DFT results

formula, space group, system, theory, remark, result
erbium cobalt gallium sulfide Er3CoGaS7, P6_3, -, r2SCAN, -, V/N 20.0 Å3/atom
Na2CdSiSe4, I-42m, -, WC, -, theoretical smallest direct gap 1.557 eV
SrNb(BO3)2, P-1, -, r2SCAN, -, B0 111 GPa
BaTi11O20, P-1, -, r²SCAN+U, -, average electron effective mass 13.00 m₀
C12H10CuIN6, P-1, -, r²SCAN+rVV10, -, me* (DOS) 4.0 m₀; Nc at 300 K 2e+20 per cm³; energy of the next conduction band above the lowest one 0.09 eV; density of states effective mass of holes 23 m₀; VB effective density of states at 300 K 2.7e+21 per cm³; E(VB) − E(VB−1) 0.03 eV
Zr4C2Te, R-3m, -, r2SCAN, -, unscreened Drude ħω_p 2.54 eV; minimum unscreened plasma energy over polarizations 1.29 eV; lowest plasmon energy 18.31 eV; plasmonic figure of merit −ε′/ε″ at 633 nm 0.01; absorptance averaged over the solar spectrum in the opaque limit 50 %; daylight transmission at 10 nm thickness 41 %
TlAuI2, C2/m, -0.5% uniaxial strain along [001], LDA, -, theoretical energy gap 1.56 eV
rock-salt rubidium bromide, Fm-3m, electron transport, r²SCAN + SOC, -, Seebeck coefficient at 300 K and a carrier concentration of 1e+18 cm⁻³ -370 μV K⁻¹; Seebeck coefficient at 300 K and a carrier concentration of 1e+19 cm⁻³ -182 μV K⁻¹; Seebeck coefficient at 300 K and a carrier concentration of 1e+20 cm⁻³ -54 μV K⁻¹
calcium molybdenum oxide CaMo2O4, Imma, "point defect W_Mo, site fraction 1/8", PBEsol, doubtful: the cell isn't fully relaxed, total spin magnetic moment of the cell 0.032 μB; maximum site-projected spin moment 1.185 μB
silver zinc indium telluride AgZnInTe3, Cm, electron transport, HSE06 + SOC, -, Seebeck coefficient at 300 K and a carrier concentration of 1e+18 cm⁻³ -201 μV K⁻¹; Seebeck coefficient at 300 K and a carrier concentration of 1e+19 cm⁻³ -66 μV K⁻¹; Seebeck coefficient at 300 K and a carrier concentration of 1e+20 cm⁻³ -48 μV K⁻¹
Co (0001)/AlF3 (01−12), -, -, r²SCAN+rVV10, this method failed a lab check: a work of adhesion's change between two substrates, interfacial work of separation 0.450 J m-2; metal–substrate work of adhesion Wa (not exceeding 2σ_metal) 0.448 J m-2; Young–Dupré contact angle 145 deg
thallium chromium neptunium selenide Tl2CrNpSe4, P2/m, -, r²SCAN+rVV10, -, magnetic moment at the Cr site 3.34 μB; magnetic moment at the Np site 3.42 μB